Computed values

Compound, Symmetry, Functional, Remark, Result, experiment
YCo2Ge2, I4/mmm, r2SCAN+rVV10, -, ρ 7.48 g/cm3; energy above the convex hull of competing phases -65 meV per atom; energy of cohesion 5.07 eV/atom; density of states at the Fermi level 0.48 per eV per atom, -
Li4Fe3Ti3Sn2O16, Cm, r2SCAN+U, -, ρ 4.64 g/cm3; energy above the convex hull of competing phases 32 meV per atom, -
BaTi2O4, P4/mmm, r2SCAN+U, -, ρ 5.65 g/cm3; energy above the convex hull of competing phases 34 meV per atom; density of states at the Fermi level 0.16 per eV per atom, -
MgMo3C3, Pm-3m, DFT (r2SCAN), -, ρ 7.31 g/cm3; energy above the convex hull of competing phases 360 meV per atom; energy of cohesion 5.70 eV/atom; density of states at the Fermi level 0.35 per eV per atom, -
Si0.83Mg0.17OxNy glass (N/(N+O) = 0.67), -, r2SCAN+rVV10, a learned potential made the glass, mass density 2.868 g/cm3; modulus of elasticity 179.222 GPa; mean coordination of the cations 4.125; average bond length 1.789 angstrom; ΔE_form -1.644 eV/atom, -
SrSb2, P21/m, r2SCANh, -, ρ 5.63 g/cm3; energy above the convex hull of competing phases -1 meV per atom, -
Sr2CrWO6, I4/mmm, r2SCAN+U, -, ρ 6.92 g/cm3, -
Na3Ni7Al6O24, Amm2, DFT (r2SCAN), -, ρ 3.90 g/cm3; energy above the convex hull of competing phases 67 meV per atom; energy of cohesion 5.06 eV/atom, -
Ba2Pd4InSn3, P-4m2, DFT (r2SCAN), -, ρ 7.93 g/cm3, -
BiSc4Te3, R3m, r2SCAN+rVV10, -, ρ 6.24 g/cm3; energy above the convex hull of competing phases 17 meV per atom; energy of cohesion 4.59 eV/atom; density of states at the Fermi level 0.52 per eV per atom, -
Mg2CoH5, P4/nmm, DFT (r2SCAN), -, ρ 2.93 g/cm3; energy above the convex hull of competing phases -59 meV per atom; energy of cohesion 2.78 eV/atom, density 2.882 g/cm³
SrAuIn, Pnma, DFT-PBEsol, -, ρ 8.670 g/cm3; mean nearest-neighbour (NN) spacing 2.970 angstrom; cell length a 7.653 angstrom; lattice parameter b 4.742 angstrom; unit-cell edge length c 8.432 angstrom; average of the 9 shortest interatomic distances from the Au site 3.109 angstrom, -
Si0.94Mg0.06O1.94 glass, -, r2SCAN+rVV10, a learned potential made the glass, mass density 2.19 g/cm3, -
amorphous Co83Nb12Ta5, -, DFT (r2SCAN), a learned potential made the glass, mass density 9.528 g/cm3; mean coordination number 12.58; average bond length 2.588 angstrom; ΔE_form 0.070 eV/atom, -
NbMoS4, P-6m2, rev-vdW-DF2, -, ρ 4.80 g/cm3; energy above the convex hull of competing phases 17 meV per atom; density of states at the Fermi level 0.44 per eV per atom, -
Al0.38Zr0.36Hf0.26OxNy glass (N/(N+O) = 0.27), -, r2SCAN+rVV10, a learned potential made the glass, mass density 6.101 g/cm3; modulus of elasticity 157.883 GPa; mean coordination of the cations 5.552; average bond length 2.052 angstrom; ΔE_form -2.931 eV/atom, -
amorphous W76P24, -, DFT (r2SCAN), a learned potential made the glass, mass density 15.9 g/cm3, -
Ti5VC3, C2/m, DFT (r2SCAN), -, ρ 4.72 g/cm3; energy above the convex hull of competing phases 55 meV per atom; energy of cohesion 6.36 eV/atom; density of states at the Fermi level 0.57 per eV per atom, -
Ho2Pd2Pb, Cmmm, DFT (r2SCAN), -, ρ 11.12 g/cm3; energy above the convex hull of competing phases 29 meV per atom; density of states at the Fermi level 0.43 per eV per atom, -
MnFe3B3, Pnma, DFT (r2SCAN), -, ρ 6.99 g/cm3; energy above the convex hull of competing phases 26 meV per atom; energy of cohesion 5.41 eV/atom; density of states at the Fermi level 0.39 per eV per atom, -
VFe14Ge, Cmmm, DFT (r2SCAN), -, ρ 7.89 g/cm3; energy above the convex hull of competing phases 15 meV per atom; energy of cohesion 4.67 eV/atom; density of states at the Fermi level 0.56 per eV per atom, -
Ba4MnCu4Al, P2/m, r2SCAN+rVV10, -, ρ 4.73 g/cm3; energy above the convex hull of competing phases 44 meV per atom; energy of cohesion 3.33 eV/atom; density of states at the Fermi level 0.74 per eV per atom, -
Ga4Al3Sb4As3, R3m, DFT (r2SCAN), -, ρ 4.833 g/cm3; mean nearest-neighbour (NN) spacing 2.541 angstrom; cell length a 4.207 angstrom; unit-cell edge length c 72.08 angstrom; average of the 4 shortest interatomic distances from the Sb site 2.619 angstrom, -
TiWCo6, Fm-3m, DFT (r2SCAN), -, ρ 10.87 g/cm3; mean nearest-neighbour (NN) spacing 2.509 angstrom; cell length a 7.098 angstrom; average of the 12 shortest interatomic distances from the W site 2.509 angstrom, -